Calculated properties

r2SCAN meta-GGA run on rhombohedral HgPbO₃ in R3c, #161 finished: highest Γ-point phonon frequency of the simulation cell = 578.9 1/cm
r2SCAN meta-GGA run on monoclinic SnHfSi₂O₇ in C2, #5 finished: highest Γ-point phonon frequency of the simulation cell = 1023 1/cm
EAM (force field) run on orthorhombic TaNi₃Pd₃Al in Fmm2, #42 finished: highest Γ-point phonon frequency of the simulation cell = 302.2 1/cm, excess enthalpy over a mechanical mixture of P4/mmm TaPd₆Al and P4/mmm TaNi₆Al = 46.90 meV/atom
SevenNet-l3i5 (machine-learned potential) run on tetragonal Ir₆SnGe in P4₂/mcm, #132 (remark: doubtful: it relaxed to a cell whose proportions differ from the given one's by over 8%) finished: highest Γ-point phonon frequency of the simulation cell = 230.5 1/cm, energy relative to the I-42m ordering = 6.804 meV/atom
PET-OMat-S (machine-learned potential) run on monoclinic Ca₂CuAuGa in Cm, #8 finished: highest Γ-point phonon frequency of the simulation cell = 197.3 1/cm, excess enthalpy over a mechanical mixture of Immm Ca₂Cu₂Ga and Immm Ca₂Au₂Ga = -7.164 meV/atom
DFT (PBEsol) run on orthorhombic InGa₂AlAs₄ in Amm2, #38 finished: highest Γ-point phonon frequency of the simulation cell = 348.4 1/cm
SevenNet-0 (machine-learned potential) run on Ta3Pb in Cmmm (remark: doubtful) finished: highest Γ-point phonon frequency of the simulation cell = 144.3 1/cm
SevenNet-0 (machine-learned potential) run on monoclinic Ag₂AuSF₂ in C2/c, #15 (remark: doubtful: it relaxed to a cell whose proportions differ from the given one's by over 8%) finished: highest Γ-point phonon frequency of the simulation cell = 257.3 1/cm, excess enthalpy over a mechanical mixture of Immm Ag₃SF₂ and Immm Au₃SF₂ = -27.27 meV/atom
PET-OMat-S (machine-learned potential) run on Pd3Au in R-3m finished: highest Γ-point phonon frequency of the simulation cell = 194.2 1/cm
DFT (PBEsol) run on monoclinic CdPb₃Sn₂Se₄Te₂ in C2, #5 (remark: doubtful: it relaxed to a cell whose proportions differ from the given one's by over 8%) finished: highest Γ-point phonon frequency of the simulation cell = 138.1 1/cm, excess enthalpy over a mechanical mixture of Immm Pb₂SnSe₂Te and Immm Cd₂SnSe₂Te = 9.878 meV/atom
r2SCAN meta-GGA run on orthorhombic K₂OsO₂BrCl₃ in Fmm2, #42 finished: highest Γ-point phonon frequency of the simulation cell = 954.3 1/cm
HSE06 hybrid DFT run on monoclinic Li₄SO₃H₄ in Pm, #6 finished: highest Γ-point phonon frequency of the simulation cell = 3783 1/cm
r2SCAN+D3(BJ) run on rhombohedral SbAlO₃ in R3m, #160 finished: highest Γ-point phonon frequency of the simulation cell = 779.6 1/cm
MACE-MPA-0 (machine-learned potential) run on monoclinic GdSiO in C2/m, #12, -2% axial strain in the [11-20] direction finished: highest Γ-point phonon frequency of the simulation cell = 481.4 1/cm, E(ε) − E(0) = 3.615 meV/atom, uniaxial normal stress (compression negative) = -3.269 GPa
r2SCAN meta-GGA run on Si3GeO8 in P2 finished: highest Γ-point phonon frequency of the simulation cell = 905.0 1/cm, excess enthalpy over a mechanical mixture of Pbcn GeO₂ and Pbcn SiO₂ = 13.29 meV/atom
DFT (PBEsol) run on Ca2VO3 in Immm, +1.6% uniaxial strain along [010], other dimensions held finished: highest Γ-point phonon frequency of the simulation cell = 485.2 1/cm, largest local spin magnetic moment μ_spin = 2.118 Bohr magnetons, E(ε) − E(0) = 2.621 meV/atom, uniaxial normal stress (compression negative) = 4.287 GPa